r2SCAN gives AsLiSe2 (Cc) (remark: signs depend on the cell's orientation) a d31 of 5.4 pC/N, a d32 of 0.2 pC/N, a d33 of -12.3 pC/N and a d35 of -13.2 pC/N. r2SCAN gives AlCu4Ga3Se8 (P1) (remark: signs depend on the cell's orientation) a d11 of 0.0 pC/N, a d12 of 0.0 pC/N, a d13 of 0.0 pC/N, a d14 of 0.1 pC/N, a d15 of 0.2 pC/N and a d16 of -0.3 pC/N.